DFT results

NiTe2Zr6 (space group P-62m, no. 189) by rSCAN -> cell volume 190.7 Å³, number of atoms in the cell 9